DFT results

compound  symmetry  method  result
monoclinic Ti₄Nb₂In₃N₃  C2/c, monoclinic  r²SCAN  Ti 3d PDOS per atom integrated over occupied states 2.7; occupied Ti 3d band center relative to the Fermi level -2.59 eV; Nb 4d PDOS per atom integrated over occupied states 4.0; occupied Nb 4d band center relative to the Fermi level -2.97 eV; In 5s PDOS per atom integrated over occupied states 1.1; occupied In 5s band center relative to the Fermi level -6.11 eV
Mg14CuAl  P-6m2  r²SCAN  Cu 3d PDOS per atom integrated over occupied states 9.9; occupied Cu 3d band center relative to the Fermi level -2.85 eV; Al 3p PDOS per atom integrated over occupied states 3.6; occupied Al 3p band center relative to the Fermi level -2.68 eV
monoclinic LaAs₅  P2₁/m, monoclinic  r²SCAN  La 5d PDOS per atom integrated over occupied states 1.9; occupied La 5d band centre relative to the VBM -3.45 eV; La 4f PDOS per atom integrated over occupied states 0.2; occupied La 4f band centre relative to the VBM -1.68 eV; As 4s PDOS per atom integrated over occupied states 1.7; occupied As 4s band centre relative to the VBM -11.21 eV
SrCaGaSn  Amm2  r²SCAN  Sn 5p PDOS per atom integrated over occupied states 3.6; occupied Sn 5p band center relative to the Fermi level -1.73 eV
monoclinic barium titanium oxide (BaTiO₃)  C2/c, monoclinic  r²SCAN  Ba 5p PDOS per atom integrated over occupied states 5.9; occupied Ba 5p band centre relative to the VBM -10.52 eV; Ti 3d PDOS per atom integrated over occupied states 2.0; occupied Ti 3d band centre relative to the VBM -2.59 eV; O 2p PDOS per atom integrated over occupied states 5.1; occupied O 2p band centre relative to the VBM -1.82 eV
triclinic C₈H₁₄CoO₁₂  P1̄, triclinic  r2SCAN+U+rVV10  O 2p PDOS per atom integrated over occupied states 4.8; occupied O 2p band centre relative to the VBM -4.25 eV
orthorhombic TiMnP  Pnma, orthorhombic  r²SCAN  Ti 3d PDOS per atom integrated over occupied states 3.1; occupied Ti 3d band center relative to the Fermi level -2.35 eV; Mn 3d PDOS per atom integrated over occupied states 5.9; occupied Mn 3d band center relative to the Fermi level -2.34 eV; P 3p PDOS per atom integrated over occupied states 3.9; occupied P 3p band center relative to the Fermi level -5.02 eV
monoclinic Rb₃LaU₂S₆  C2/m, monoclinic  r2SCAN+rVV10  U 5f PDOS per atom integrated over occupied states 3.1; occupied U 5f band centre relative to the VBM -0.45 eV; S 3p PDOS per atom integrated over occupied states 4.8; occupied S 3p band centre relative to the VBM -3.73 eV